First-principles data

- BaMnWO6 [P312]: r2SCAN+U magnetic moment per formula unit 3.00 μB
- half-Heusler LiMgSb: r2SCANh magnetic moment per formula unit 0.00 μB
- Sc4MnCu3 [Pmmm]: r²SCAN (remark: another spin order may be lower) magnetic moment per formula unit 3.69 μB
- Hf15Ti16CoAl16 [P-3m1]: r²SCAN magnetic moment per formula unit 0.00 μB
- CrMnNi6 [P4/mmm]: PBEsol magnetic moment per formula unit 5.69 μB
- BaB3C2N [Amm2]: r²SCAN magnetic moment per formula unit 0.00 μB
- NbAl4 [I4/m]: r²SCAN magnetic moment per formula unit 0.00 μB
- Ba3Sn2O6 [R3c]: HSE06 magnetic moment per formula unit 0.00 μB
- Sr4CrOsTc2O12 [P-1]: r²SCAN magnetic moment per formula unit 0.00 μB
- AuTa16Mo7O48 [P-1]: r2SCAN+U (remark: the magnetic order is undecided) magnetic moment per formula unit 1.00 μB
- Y2AuZn16 [R3m]: r²SCAN magnetic moment per formula unit 0.00 μB
- Mn2FeIr5 [Amm2]: r²SCAN magnetic moment per formula unit 0.00 μB
- colquiriite-type LiCaVF6: PBE+U magnetic moment per formula unit 2.00 μB
- Mg4ZnCl10 [R-3m]: r2SCAN+rVV10 magnetic moment per formula unit 0.00 μB
- CsCuZrSe3 [Cmcm]: r2SCAN+rVV10 magnetic moment per formula unit 0.00 μB
- ilmenite-type LiTaO3 [R-3]: r2SCAN+U magnetic moment per formula unit 0.00 μB